| Crystal | Space group | Method | Wavenumber of the lowest-lying optical phonon at the Brillouin zone centre (negative if imaginary) [cm-1] |
|---|---|---|---|
| tetragonal Al₄NiSi | No. 123 | PET-OMat-S (machine-learned potential) | 161.5 |